r2SCAN gives Y5Tl3 (space group P63/mcm) an imaginary dielectric function ε2 (interband only) at 3 eV of 7.7 and an imaginary dielectric function ε2 (interband only) at 5 eV of 9.7.
r2SCAN+rVV10 gives Sb2SnTe3Y6 (space group C2/m) an imaginary dielectric function ε2 (interband only) at 0.5 eV of 1.5, an imaginary dielectric function ε2 (interband only) at 0.75 eV of 0.83, an imaginary dielectric function ε2 (interband only) at 1 eV of 2.2, an imaginary dielectric function ε2 (interband only) at 1.25 eV of 4.4, an imaginary dielectric function ε2 (interband only) at 1.5 eV of 5.6 and an imaginary dielectric function ε2 (interband only) at 2 eV of 8.2.
r2SCAN gives Nb2SnV (space group P42/mmc) an average volume of niobium atoms by Bader partitioning of 17.2 Å^3, an average volume of vanadium atoms by Bader partitioning of 14.1 Å^3 and an average volume of tin atoms by Bader partitioning of 22.8 Å^3.
HSE06+SOC predicts that electron carriers in high-temperature barium metasilicate has a S (900 K, doping 1e+18 cm⁻³) of -531 uV/K, a S (900 K, doping 1e+19 cm⁻³) of -334 uV/K and a S (900 K, doping 1e+20 cm⁻³) of -154 uV/K.
r2SCAN+rVV10 gives RaHgO2 (space group R-3m) an average volume of radium atoms by Bader partitioning of 30.0 Å^3, an average volume of mercury atoms by Bader partitioning of 34.4 Å^3 and an average volume of oxygen atoms by Bader partitioning of 18.2 Å^3.
r2SCAN+rVV10 predicts that C10H28Cl4P4Si (space group P-1) has an effective mass of holes at 3° to the ac-plane normal of 7.0 m_e and a hole effective mass at 15° from the c* axis of 38 m_e.
r2SCAN predicts that Sr2YBiO6 (space group R-3) has a magnitude of e²qQ/h at the O site of 4.97 MHz and a highest zero-field quadrupole resonance frequency of the O nuclei of 1.47 MHz.
PBEsol predicts that AlAsGaSb (space group R3m) has an E_f of -0.18 eV atom⁻¹.
r2SCAN gives Sc5YZn4 (space group P4/mmm) an absorption cross section per particle volume (C_abs/V) for a small sphere immersed in water, 400 to 700 nm of 20 μm²/μm³ and an absorption cross section per particle volume (C_abs/V) for a small sphere immersed in water, 700 to 1350 nm of 7.5 μm²/μm³.
r2SCAN gives As2Sb2Sc5 (space group Cmce) a net spin moment with SOC of 2.51 μB per formula unit.
r2SCAN with HSE06 band edges predicts that a H_{i} center in Mg3P8Si6 (space group P4332) has an E(+1/-1) - E_VBM of 1.84 eV and an E_CBM - E(+1/-1) of 0.85 eV.
r2SCAN predicts that Ba2MgPt4Zn3 (space group P-4m2) has a hyperbolic window width of 0.00 eV and a mean imaginary dielectric constant ε₂ due to interband transitions at wavelengths of 800 to 2500 nm of 35.
r2SCAN predicts that Au3Ba2Sn (space group Imm2) has a reflectance trough wavelength of 570 nm and a R_min at the reflectivity dip of 44 %.
dielectric-dependent PBE0 predicts that Si covered by amorphous Mg0.8Ga0.2O1.1 (remark: a learned potential made the glass; this method failed its lab check) has a computed insulator bandgap Eg of 5.337 eV.
HSE06 predicts that a Sb_{Se} center in Fr3SeTe (space group P3) (1 in 6) (remark: doubtful) has a computed largest gap near EF of 0.851 eV.
r2SCAN gives CaNiH3 (space group Pm-3m) an imaginary dielectric function ε2 (interband only) at 0.5 eV of 30, an imaginary dielectric function ε2 (interband only) at 0.75 eV of 6.2, an imaginary dielectric function ε2 (interband only) at 1 eV of 1.7, an imaginary dielectric function ε2 (interband only) at 1.25 eV of 0.59, an imaginary dielectric function ε2 (interband only) at 1.5 eV of 0.21 and an imaginary dielectric function ε2 (interband only) at 2 eV of 0.45.
r2SCAN+rVV10 predicts that Cl6GaTa (space group R-3) has a computed lowest direct energy gap with spin–orbit effects of 1.91 eV.
r2SCAN+U predicts that NaO28STi7V7 (space group P1) has a max. atomic moment of 1.59 Bohr magnetons, a magnetic polarization J of 0.00 T and a lowest energy among non-FM spin configurations, referenced to FM of -2 meV per magnetic atom.
vdW-DF-cx gives HfMn2P2 (space group I4/mmm) a D(E) averaged from about 0.4 eV below to about 0.4 eV above EF of 0.720 states/eV per atom.
B3LYP gives germanium ditelluride (space group Fdd2) a computed bandgap energy of 1.71 eV. Experimentally, GeTe2 (phase not stated) has an optical gap of 0.84 eV (film, annealed at 80 °C, partly crystallised, Tauc plot).
r2SCAN predicts that Mg5Tl2 (space group Ibam) has an elastic modulus c44 of 23.1 GPa, an elastic modulus c55 of 27.9 GPa and an elastic modulus c66 of 12.3 GPa.
r2SCAN+rVV10 gives a film of Bi4Se3(0001) on rhombohedral MoS2(0001) (remark: this method failed a lab check: work of separation) an ideal work of separation (W_sep) of 0.303 J m-2.
r2SCAN predicts that the (001) AlCo3Y3 surface (space group Cmcm) (outermost layer YCo, subsurface Y) has a work function φ of 3.17 eV.
r2SCAN+rVV10 gives a film of HoRh(111) on hexagonal BN(0001) a minimum atom–atom distance between film and substrate of 2.28 Å and an interface dipole Δ of 0.867 eV.